Computed values

- LaCuSO (No. 160): DFT (PBEsol) unit cell volume (hexagonal axes, Z = 3) 264.5 Å³
- WNbC2 (No. 187): DFT (PBEsol) unit cell volume 43.09 Å³, number of atoms in the cell 4
- Ca14SnGe17O48 (No. 1): r2SCAN meta-GGA unit cell volume 979.2 Å³, number of formula units Z 1
- MoPt2-type WPt2: r2SCAN meta-GGA unit cell volume 91.37 Å³, number of atoms in the cell 6
- Na3Fe3PdO8 (No. 166): PET-OMat-S (machine-learned potential) (remark: not the ground state) unit cell volume (hexagonal axes) 530.1 Å³, number of formula units Z 3
- Zn2Bi (P6/mmm): DFT-LDA unit cell volume 60.72 Å³, number of formula units Z 1
- Ba2Zn4AlGaIn2 (No. 38): PET-MAD-S 1.6 (machine-learned potential) unit cell volume (20 atoms) 476.5 Å³
- SrSn3O4 (P-62c): HSE06 hybrid DFT unit cell volume (Z = 2) 291.7 Å³
- NiNb8Si2Te8 (I222): r²SCAN+rVV10 unit cell volume 926.8 Å³, number of formula units Z 2
- Cs4BeSb2 (No. 166): PET-OMat-S+D3(BJ) (machine-learned potential) unit cell volume (hexagonal axes, 21 atoms) 1031 Å³
- Ca4N2HBr (No. 166): r2SCAN meta-GGA unit cell volume (hexagonal axes, 24 atoms) 435.4 Å³
- Mg2NbNi3Sb3 (No. 44): r2SCAN meta-GGA unit cell volume (18 atoms) 324.7 Å³